DFT results

Crystal & Space group & Method & Remark & Result \\
\hline
thiospinel manganese thiochromite & - & PBE0 & - & unit-cell volume (Z = 8) 1045 Å³ \\
rhombohedral Bi2Se4Sn & R3m & r2SCAN+rVV10 & - & unit-cell volume (hexagonal axes, 21 atoms) 621.6 Å³ \\
tetragonal GeLi8Mg & P4/n & GGA-PBE & - & unit-cell volume (Z = 2) 353.0 Å³ \\
orthorhombic B4NbTa & Immm & r2SCAN+SOC & - & unit-cell volume (12 atoms) 110.0 Å³ \\
Ti2Hf2VN5 & I4mm & RPBE & doubtful & unit-cell volume (Z = 2) 214.5 Å³ \\
monoclinic BaBi2S5Sr & Cm & GGA-PBEsol & - & unit-cell volume (Z = 2) 514.9 Å³ \\
trigonal CN5V2Zr4 & P3m1 & PET-OMAD-S (machine-learned potential) & - & unit-cell volume (12 atoms) 128.9 Å³ \\
Mg2NiCu3 & R-3m & EAM (force field) & - & unit-cell volume (hexagonal axes) 272.0 Å³; number of formula units Z 3 \\